Calculations on Mn1 Ni4 Pt1 [Cmmm] with r2SCAN yield a magnetic moment of 1.16 μB per atom.
Calculations on Cr1 Fr1 Te2 [R3m] with r²SCAN+rVV10 yield a magnetic moment of 0.00 μB per atom.
With r²SCAN+rVV10, we obtain for Fe1 Ge1 S2 [Pmn2$_{1}$] a magnetic moment of 0.00 μB per atom.
With r2SCAN, we obtain for chalcopyrite silver aluminum ditelluride a magnetic moment of 0.00 μB per atom.
Calculations on La3GaN4 [Pmc21] with r2SCAN yield a magnetic moment of 0.00 μB per atom.
Calculations on As2 Mo1 V1 [Pmc2$_{1}$] with r2SCAN yield a magnetic moment of 0.00 μB per atom.
With r²SCAN+rVV10, we obtain for K1 Sn1 Te2 [I4/mcm] a magnetic moment of 0.00 μB per atom.
With r²SCAN+U, we obtain for NaMnAm3Ti3O12 [P1] a magnetic moment of 0.00 μB per atom.
With r²SCAN+rVV10, we obtain for Pr1 Te2 Y1 [R$\bar{3}$m] (remark: 4f moments left out) a magnetic moment of 0.00 μB per atom.
With rev-vdW-DF2, we obtain for Br6 Hf1 V1 [P$\bar{3}$1m] (spins up-up-down) a magnetic moment of 0.12 μB per atom.
Calculations on Cs2 Np1 Pb1 S4 [P2/m] with r²SCAN+rVV10 yield a magnetic moment of 0.00 μB per atom.
Calculations on Se8 Sn1 Ta2 V1 [P3m1] with optB86b-vdW+SOC yield a magnetic moment of 0.09 μB per atom.
With r2SCAN, we obtain for Ge1 Na2 S2 Se1 [Cmc2$_{1}$] a magnetic moment of 0.00 μB per atom.
Calculations on C1 W9 [P1] with r2SCAN yield a magnetic moment of 0.00 μB per atom.
Calculations on Mn4 Zn1 Zr5 [P4/mmm] with r2SCAN yield a magnetic moment of 0.00 μB per atom.
Calculations on Co1 Cr1 Ir2 [Cmcm] with r2SCAN yield a magnetic moment of 0.09 μB per atom.
Calculations on B1 Rh6 Ti2 [Fm$\bar{3}$m] with r2SCAN yield a magnetic moment of 0.00 μB per atom.
With r2SCAN, we obtain for Y3FeSe [P21/m] a magnetic moment of 0.00 μB per atom.
With HISS, we obtain for CoNi4Cu5 [C2/m] a magnetic moment of 0.41 μB per atom.
With TM, we obtain for the (001) Mn1 Pd6 V2 surface [C2/m] (7.7 Å film) a magnetic moment of 0.83 μB per atom.
Calculations on N4 Na2 Np1 Pa1 [P2/m] with r2SCAN yield a magnetic moment of 0.00 μB per atom.
With r2SCAN, we obtain for Be4 H12 Pu1 [Im$\bar{3}$] a magnetic moment of 0.00 μB per atom.
Calculations on AmReH9 [P63/mmc] with r2SCAN yield a magnetic moment of 0.64 μB per atom.
With r2SCAN, we obtain for Co2 Fe1 Ni2 [R3m] a magnetic moment of 1.55 μB per atom.